Calculated properties

strained cells' levels (r2SCAN, without spin-orbit coupling) gives Cu6TaNbTe8 (space group F-43m, cubic) (temperature: 900, bands: hse06, carriers: electrons, doping: 19) a CBM deformation potential E_def of 1.8 eV. strained cells' levels (r2SCAN, without spin-orbit coupling) predicts that CdI2-type stannic selenide (temperature: 600, bands: hse06, carriers: electrons, doping: 19) has a CBM deformation potential E_def of 2.0 eV. strained cells' levels (r2SCAN, without spin-orbit coupling) gives Bi2OSe2 (space group C2/m, monoclinic) (temperature: 600, bands: hse06, carriers: electrons, doping: 19) a CBM deformation potential E_def of 2.4 eV. strained cells' levels (r2SCAN, without spin-orbit coupling) gives AlSb (aluminium antimonide) (space group F-43m, cubic) a CBM deformation potential E_def of 2.3 eV. strained cells' levels (r2SCAN, without spin-orbit coupling) predicts that Ga2MoO6 (space group P4_2/mnm, tetragonal) has a CBM deformation potential E_def of 2.8 eV. strained cells' levels (r2SCAN, without spin-orbit coupling) predicts that α-stannous selenide (temperature: 600, bands: hse06, carriers: electrons, doping: 19) has a CBM deformation potential E_def of 1.8 eV. strained cells' levels (r2SCAN, without spin-orbit coupling) gives sphalerite (zinc monosulfide) a CBM deformation potential E_def of 6.8 eV.